Simulation summary

compound	space group	case	functional	result	measured
Zr3InC2	P63/mmc	-	r2SCAN	absorption cross section per particle volume (C_abs/V) for a small sphere immersed in water, 400 to 700 nm 15 μm²/μm³; absorption cross section per particle volume (C_abs/V) for a small sphere immersed in water, 700 to 1350 nm 6.3 μm²/μm³	-
TiNi14Al	P4/mmm	-	r2SCAN	per-atom electron population of the occupied Ti(3d) states 3.0; occupied Ti 3d band center relative to the Fermi level -2.81 eV; per-atom electron population of the occupied Ni(3d) states 8.8; occupied Ni 3d band center relative to the Fermi level -2.27 eV; per-atom electron population of the occupied Al(3p) states 2.6; occupied Al 3p band center relative to the Fermi level -4.36 eV	-
Ca3PF3	P21/m	-	r2SCAN+D3(BJ)-ATM	electron effective mass 0.62 m₀	-
GeSe2	I-42d	+0.8% biaxial strain parallel to (001)	GW (G0W0@HSE06)	calculated band-gap energy 3.33 eV	unstrained GeSe2 (amorphous): optical gap 2.25 eV
Nb2PtSe2S4	C2/m	-	r2SCAN+rVV10	Pt–S nearest-neighbor distance 2.33 Å; Pt–Se nearest-neighbor distance 2.45 Å; Nb–S nearest-neighbor distance 2.49 Å	-
Bi2In2Te3S3	Pm	-	r2SCAN+D3(BJ)	calculated smallest direct gap 0.864 eV	-
NbB2 (0001) [P6/mmm]/SnF3 (111) [Fm-3m] interface, fit 2	-	-	r2SCAN+rVV10	closest atomic contact across the interface 2.12 Å; interface dipole potential step ΔV -0.445 eV	-
ordered ScMg0.8Zn0.2	P4/mmm	-	r2SCAN	plasma frequency ωp 3.18 eV; RMS Fermi velocity 3.09 ×10⁵ m/s; ρ0 × λ 16.8 ×10⁻¹⁶ Ω m²; lowest Drude plasma frequency 2.91 eV; largest principal value of ωp 3.31 eV; product of resistivity and electron mean free path along the most favourable axis 15.2 ×10⁻¹⁶ Ω m²	-